PBEsol+D3(BJ) gives CaLaCuSSe2 (Cmcm) a calculated band gap of 1.06 eV.
r2SCAN with HSE06 band edges gives a barium vacancy in BaLa2In2O7 (#136) a ZPL of the conduction-band-to-defect transition (initial charge state -1) of 3.26 eV, a lattice reorganization energy λ (e⁻ capture, initial q = -1) of 1.09 eV, a mean energy of the phonons coupled to electron capture by a center of charge -1 of 44 meV, a Huang–Rhys factor S (lower bound, electron capture, q = -1) of 24.7, a classical barrier for electron capture by multiphonon emission at a center of charge -1 of 1.07 eV and a luminescence band maximum for radiative capture of an electron by the defect with charge -1 of 2.17 eV.
r2SCAN+rVV10 predicts that TlHoS2 (#166) (at 300 K) has a wavenumber below which vibrational modes carry 50% of the heat current of 63 cm-1 and a wavenumber below which vibrational modes carry 90% of the heat current of 129 cm-1.
OFR2 gives a neutral germanium vacancy in Ti2NbGe2 (#127) (40-atom cell, from the pure elements) (remark: doubtful: it includes the strain energy of another functional's geometry) a formation energy E_f of 3.21 eV.
r²SCAN gives Cs2CdSnCl6 (#225) a volume per atom of 31.7 A^3/atom.
r²SCAN gives the random-alloy phase of CuAlxB1−xSe2 (x = 0.25) (#122) an enthalpy of formation of -0.31 eV/atom.
HSE06+SOC predicts that conduction-band electrons in CaZnOSe (#186) has a thermopower at 900 K for a doping level of 1e+18 cm⁻³ of -450 μV/K, a thermopower at 900 K for a doping level of 1e+19 cm⁻³ of -257 μV/K and a thermopower at 900 K for a doping level of 1e+20 cm⁻³ of -100 μV/K.
r²SCAN gives CaSbO3 (#148) a volume per atom of 13.6 A^3/atom.